Calculated properties

Within HSE06 hybrid DFT, orthorhombic InS<sub>5</sub>Sr<sub>2</sub>Ti [#36] is found to have a sizes of the largest moments within atomic spheres (Ti) of 0.81 μB.
C9H10Cl2CuN2 [P-1] was studied in HSE06 hybrid DFT, where its sizes of the largest moments within atomic spheres (Cu) equals 0.68 μB.